Computed values

[r2SCAN with HSE06 band edges] tetragonal Sc2TeO6 (P42/mnm), Te vacancy: charge-state transition level (−2/−1) referenced to the VBM = 1.67 eV, charge-state transition level (−2/−1) under the CBM = 2.68 eV, charge-state transition level (−4/−2) referenced to the VBM = 2.21 eV, charge-state transition level (−4/−2) under the CBM = 2.14 eV, charge-state transition level (−6/−4) referenced to the VBM = 3.19 eV, charge-state transition level (−6/−4) under the CBM = 1.16 eV
[r2SCAN with HSE06 band edges] cubic HfV2O7 (Pa-3), Hf-site Co (remark: further charges may be stable): charge-state transition level (+1/+2) referenced to the VBM = 0.61 eV, charge-state transition level (+1/+2) under the CBM = 3.53 eV, charge-state transition level (0/+1) referenced to the VBM = 0.89 eV, charge-state transition level (0/+1) under the CBM = 3.25 eV, charge-state transition level (−1/0) referenced to the VBM = 1.67 eV, charge-state transition level (−1/0) under the CBM = 2.47 eV
[HSE] cristobalite-type BAsO4, O vacancy: charge-state transition level (0/+2) referenced to the VBM = 2.23 eV, charge-state transition level (0/+2) under the CBM = 4.63 eV
[HSE] ZnWO4 (P2/c), F on O's site, site 4g at 0.28 0.39 0.06 (remark: further charges may be stable): charge-state transition level (0/+1) referenced to the VBM = 3.83 eV, charge-state transition level (0/+1) under the CBM = 0.56 eV
[PBE0] HfSiO4 (I41/amd), N on O's site next to P on Si's site (remark: N_O–P_Si(+5) may not be converged): charge-state transition level (+2/+5) referenced to the VBM = 1.20 eV
[r2SCAN with HSE06 band edges] orthorhombic Ag2SO4, O-site N: charge-state transition level (−1/0) referenced to the VBM = 1.46 eV, charge-state transition level (−1/0) under the CBM = 1.55 eV
[DD-RSH-CAM] orthorhombic Ca2AgBiS4 (Fmm2), Ca-site La: charge-state transition level (0/+1) referenced to the VBM = 1.42 eV, charge-state transition level (0/+1) under the CBM = 0.00 eV
[HSE] CdZnSe2 (P3m1), Cd vacancy (remark: further charges may be stable): charge-state transition level (0/+2) referenced to the VBM = 0.34 eV, charge-state transition level (0/+2) under the CBM = 1.42 eV, charge-state transition level (−1/0) referenced to the VBM = 0.59 eV, charge-state transition level (−1/0) under the CBM = 1.17 eV, charge-state transition level (−2/−1) referenced to the VBM = 0.77 eV, charge-state transition level (−2/−1) under the CBM = 0.99 eV
[r2SCAN with HSE06 band edges] monoclinic Rb2Na3ReO6 (C2/m), O-site F, Wyck. 4i, x/a = 0.3, y/b = 0, z/c = 0.67 (remark: further charges may be stable): charge-state transition level (0/+1) referenced to the VBM = 2.18 eV, charge-state transition level (0/+1) under the CBM = 1.36 eV
[r2SCAN+rVV10 with HSE06 band edges] tetragonal CsNaTe (P4/nmm), Na-site Tm (remark: further charges may be stable; 4f levels left out): charge-state transition level (+1/+2) referenced to the VBM = 1.92 eV, charge-state transition level (+1/+2) under the CBM = 0.97 eV
[DD-RSH-CAM] tetragonal AgHg2GaS4 (I-42m), Ag vacancy (remark: further charges may be stable): charge-state transition level (−1/+1) referenced to the VBM = 0.56 eV, charge-state transition level (−1/+1) under the CBM = 0.96 eV
[DD-RSH-CAM] r-BS, S vacancy: charge-state transition level (+1/+2) referenced to the VBM = 0.07 eV, charge-state transition level (+1/+2) under the CBM = 3.26 eV, charge-state transition level (0/+1) referenced to the VBM = 0.68 eV, charge-state transition level (0/+1) under the CBM = 2.65 eV, charge-state transition level (−2/0) referenced to the VBM = 1.55 eV, charge-state transition level (−2/0) under the CBM = 1.78 eV
[r2SCAN with HSE06 band edges] hexagonal LaSeF (P63/mmc), F self-interstitial: charge-state transition level (−1/0) referenced to the VBM = 0.92 eV, charge-state transition level (−1/0) under the CBM = 1.71 eV
[HSE] CdGa4Sb4Se (R3m), C on Sb's site, site 3a at 0 0 0.75: charge-state transition level (−1/0) referenced to the VBM = 0.03 eV, charge-state transition level (−1/0) under the CBM = 0.77 eV
[HSE] tetragonal Ba3ZnON2 (P4/mmm), antisite N on the O sublattice: charge-state transition level (−1/0) referenced to the VBM = 0.00 eV, charge-state transition level (−1/0) under the CBM = 1.29 eV
[HSE] orthorhombic Sc2TeSe2 (Immm), Se self-interstitial (remark: further charges may be stable): charge-state transition level (−1/0) referenced to the VBM = 1.32 eV, charge-state transition level (−1/0) under the CBM = 0.02 eV